Computed values

According to r2SCAN with HSE06's shift, a-SnO2–ZnO–Ga2O3 (43.4 mol% SnO2, 42.3 mol% ZnO, 14.3 mol% Ga2O3) (remark: a learned potential made the glass) has a refractive index at 633 nm of 2.030.
According to r2SCAN with HSE06's shift, a-In2O3-ZnO-SnO2 (molar ratio 43.9:43.2:12.9) (remark: a learned potential made the glass) has a refractive index at 633 nm of 2.147.
At the r2SCAN with HSE06's shift level, a-B44H30N26 (density 2.040 g/cm³) (remark: a learned potential made the glass; this method failed a lab check: refractive index) shows a refractive index at 633 nm of 2.156.
At the r2SCAN with HSE06's shift level, amorphous In46Zn36Sn18 oxide (remark: a learned potential made the glass) shows a refractive index at 633 nm of 2.128.
According to r2SCAN with HSE06's shift, a-SnO2–ZnO–HfO2 (62 mol% SnO2, 24 mol% ZnO, 14 mol% HfO2) (remark: a learned potential made the glass) has a refractive index at 633 nm of 2.064.
At the r2SCAN with HSE06's shift level, a-H42Si58 (density 1.923 g/cm³) (remark: a learned potential made the glass; this method failed a lab check: refractive index) shows a refractive index at 633 nm of 3.154.
According to r2SCAN with HSE06's shift, a-B44C8H18N30 (density 1.921 g/cm³) (remark: a learned potential made the glass; this method failed a lab check: refractive index) has a refractive index at 633 nm of 2.136.